Computed values

Calculations on orthorhombic AgCu<sub>7</sub> (Pmmm) with r2SCAN yield a total magnetic moment of 0.00 μB per formula unit.
Calculations on monoclinic CrIn<sub>2</sub>O<sub>3</sub> (Cm) with r²SCAN+U (remark: the magnetic order is undecided) yield a total magnetic moment of 3.0 μB per formula unit.
With r2SCAN, we obtain for orthorhombic PtNi (Pmma) a total magnetic moment of 1.27 μB per formula unit.
With HSE06, we obtain for Ni8CuAu (C2/m) (remark: doubtful: the cell isn't fully relaxed; another spin order may be lower) a total magnetic moment of 7.39 μB per formula unit.
With HSE06, we obtain for monoclinic MgSi<sub>2</sub>O<sub>11</sub>S<sub>2</sub> (C2) a total magnetic moment of 0.00 μB per formula unit.
With r²SCAN+rVV10, we obtain for tetragonal Pr<sub>2</sub>TeSe<sub>2</sub> (I-42d) (remark: 4f moments left out) a total magnetic moment of 0.00 μB per formula unit.
Calculations on Ca2NiGe2 (C2/m) with r²SCAN+rVV10 yield a total magnetic moment of 0.00 μB per formula unit.
Calculations on rhombohedral CuMn<sub>2</sub>C (R-3m) with mBEEF (remark: another spin order may be lower) yield a total magnetic moment of 5.55 μB per formula unit.
Calculations on orthorhombic BaTe<sub>2</sub>O<sub>6</sub> (Cmcm) with r2SCAN yield a total magnetic moment of 0.00 μB per formula unit.
With r2SCAN, we obtain for tetragonal AlCu<sub>2</sub>AgO<sub>4</sub> (I-42m) (remark: another spin order may be lower) a total magnetic moment of 2.0 μB per formula unit.
Calculations on hexagonal HgCsSb (P6<sub>3</sub>/mmc) with r²SCAN+rVV10 yield a total magnetic moment of 0.00 μB per formula unit.
Calculations on hexagonal neodymium nitride (P6<sub>3</sub>/mmc) with r2SCAN (remark: 4f moments left out) yield a total magnetic moment of 0.00 μB per formula unit.
With r2SCAN, we obtain for cubic BiPtGd (F-43m) (remark: other calculations of this phase find no net moment) a total magnetic moment of 7.01 μB per formula unit.
Calculations on Ag3VO4 (C2/c) with r2SCAN yield a total magnetic moment of 0.00 μB per formula unit.
With PBE, we obtain for orthorhombic Pt<sub>2</sub>CsGe<sub>2</sub> (Fmmm) a total magnetic moment of 0.00 μB per formula unit.
Calculations on cubic MnTl<sub>2</sub>F<sub>6</sub> (F-43m) with PBE+U yield a total magnetic moment of 0.00 μB per formula unit.
Calculations on trigonal Au<sub>2</sub>Ta<sub>3</sub>C<sub>2</sub> (P-3m1) with r2SCAN yield a total magnetic moment of 0.00 μB per formula unit.
Calculations on hexagonal Ir<sub>6</sub>SrSi<sub>4</sub> (P-6m2) with r2SCAN yield a total magnetic moment of 0.00 μB per formula unit.
Calculations on HfMnSi (Pnma) with PBEsol (remark: other calculations of this phase find no net moment) yield a total magnetic moment of 1.43 μB per formula unit.
With r2SCAN, we obtain for rhombohedral B<sub>3</sub>AsO<sub>6</sub> (R3) a total magnetic moment of 0.00 μB per formula unit.
With HSE06+D3, we obtain for hexagonal indium(I) iodide (P6<sub>3</sub>/mmc) a total magnetic moment of 0.00 μB per formula unit.
With rev-vdW-DF2, we obtain for hexagonal Li2O2 (P63/mmc) a total magnetic moment of 0.00 μB per formula unit.
With r2SCAN, we obtain for orthorhombic Pd<sub>2</sub>H<sub>3</sub> (Fdd2) a total magnetic moment of 0.00 μB per formula unit.
Calculations on cubic double perovskite barium magnesium tungstate with r2SCAN yield a total magnetic moment of 0.00 μB per formula unit.